Computed values

SrBiCoSbO6 in P21 / r2SCAN+U / net magnetic moment 0.00 μB per formula unit
Mo2VSe6 in Cm / LDA / net magnetic moment 0.46 μB per formula unit
monoclinic Hf<sub>4</sub>C<sub>3</sub> in #12 / r2SCAN / net magnetic moment 0.00 μB per formula unit
orthorhombic Ir<sub>5</sub>RhCo<sub>10</sub> in #21 / PBEsol (remark: another spin order may be lower) / net magnetic moment 13.42 μB per formula unit
tetragonal Ca<sub>4</sub>As<sub>2</sub>Se in #122 / r2SCAN / net magnetic moment 0.00 μB per formula unit
LiBaBe3F9 in R3 / r2SCAN / net magnetic moment 0.00 μB per formula unit
hexagonal silver(I) bromide in #194 / rev-vdW-DF2 / net magnetic moment 0.00 μB per formula unit
hexagonal Zr<sub>3</sub>Ni<sub>2</sub>CuGa<sub>3</sub> in #189 / r2SCAN / net magnetic moment 0.00 μB per formula unit
orthorhombic sodium metaantimonate in #46 / r2SCAN / net magnetic moment 0.00 μB per formula unit
orthorhombic Ti<sub>6</sub>Nb<sub>3</sub>FeIr<sub>2</sub> in #65 / PBEsol / net magnetic moment 0.15 μB per formula unit
tetragonal TiNi<sub>9</sub>Si<sub>2</sub> in #123 / r2SCAN / net magnetic moment 0.00 μB per formula unit
orthorhombic Ga<sub>2</sub>AlP<sub>3</sub> in #36 / r2SCAN / net magnetic moment 0.00 μB per formula unit
monoclinic PrGaSe<sub>2</sub> in #6 / PBEsol (remark: another spin order may be lower) / net magnetic moment 2.01 μB per formula unit
Nb3SiTe6 in Pnma / r2SCAN+rVV10 (remark: the magnetic order is undecided) / net magnetic moment 0.39 μB per formula unit
trigonal Li<sub>2</sub>VS<sub>2</sub> in #164 / r2SCAN / net magnetic moment 0.00 μB per formula unit
GdRu2Ge2 in I4/mmm / r2SCAN+rVV10 / net magnetic moment 7.18 μB per formula unit